DFT results

According to r²SCAN+rVV10, Pd2GeO6 [C2/m] has an effective mass of electrons in the layer plane of 0.92 mₑ, a conduction-band density-of-states effective mass of 1.1 mₑ, an effective conduction band density of states (300 K) of 2.9e+19 cm⁻³, an E_CB2 − E_CB1 of 1.15 eV, an effective mass (holes) of 2.9 mₑ and a hole effective mass parallel to the layers of 2.4 mₑ.